{"compound": "monoclinic sodium cadmium platinum oxide Na₄CdPt₃O₈", "space_group": "C2/m", "method": "DFT-r2SCAN", "volume [Å³/atom]": 12}